When Ge2MnPt9 (space group P4/mmm) is calculated with r²SCAN + SOC, the m_orb(Mn) for M ∥ a is 0.016 μB and the mL(Mn) with spins along the c direction is 0.019 μB. We ran r²SCAN + SOC on Co2Y5Zn (space group I4/mcm) and found that its mL(Co) with spins along the c direction is 0.056 μB and its m_orb(Co) for M ∥ a is 0.057 μB. We ran r²SCAN + SOC on Fe3NiAs4 (space group Pm) and found that its Ni orbital magnetic moment (spin quantization axis along b) is -0.008 μB. We ran r²SCAN + SOC on NiPd5 (space group Cmmm) and found that its m_orb(Ni) for M ∥ a is 0.093 μB and its mL(Ni) with spins along the c direction is 0.093 μB. When N8Ti7V (space group Fm-3m) is calculated with r²SCAN + SOC, the m_orb(V) for M ∥ a is -0.019 μB. When Ti5VZn2 (space group I4/mmm) is calculated with r²SCAN + SOC, the mL(V) with spins along the c direction is -0.024 μB and the m_orb(V) for M ∥ a is -0.021 μB. When B3CoMn (space group Cmcm) is calculated with r²SCAN + SOC, the mL(Co) with spins along the c direction is 0.011 μB. When Na6TiI8 (space group R-3m) is calculated with r²SCAN + SOC, the m_orb(Ti) for M ∥ a is -0.013 μB.